Calculated properties

ZrO2 (space group P42/nmc, #137)
functional: r2SCAN+rVV10
unit cell volume: 67.25 Å³
number of atoms in the cell: 6

W6Zr (space group Fmmm, #69)
functional: r2SCAN
unit cell volume: 465.6 Å³
number of formula units Z: 4